First-principles data

## rubidium thallium molybdenum fluoride (RbTl2MoF6) [P2_1/c]
r2SCAN+U results
spin splitting between the valence band edges: 1.79 eV
absolute difference between majority- and minority-spin CBM energies: 0.09 eV

## barium vanadium molybdenum oxide (BaVMoO6) [C2]
r2SCAN+U results
spin splitting between the valence band edges: 1.64 eV
absolute difference between majority- and minority-spin CBM energies: 0.39 eV

## copper magnesium oxide (CuMg31O32) [P4/mmm]
r2SCAN+U results
spin splitting between the valence band edges: 0.34 eV
absolute difference between majority- and minority-spin CBM energies: 3.00 eV

## cesium cerium scandium sulfide (Cs3CeSc2S6) [C2/m]
r2SCAN+rVV10 results
spin splitting between the valence band edges: 1.93 eV
absolute difference between majority- and minority-spin CBM energies: 0.04 eV

## CoOs(NH3)6(SCN)6 [P-1]
r2SCAN+rVV10 results
spin splitting between the valence band edges: 0.18 eV
absolute difference between majority- and minority-spin CBM energies: 1.68 eV

## NaCoIO6 [P312]
r²SCAN results
spin splitting between the valence band edges: 0.26 eV
absolute difference between majority- and minority-spin CBM energies: 0.91 eV

## Ca2Fe(PO4)2·4H2O [P-1]
r2SCAN+U results
spin splitting between the valence band edges: 0.98 eV
absolute difference between majority- and minority-spin CBM energies: 0.33 eV

## copper magnesium oxide (Cu2MgO4) [Fd-3m]
r²SCAN results
spin splitting between the valence band edges: 0.60 eV
absolute difference between majority- and minority-spin CBM energies: 4.08 eV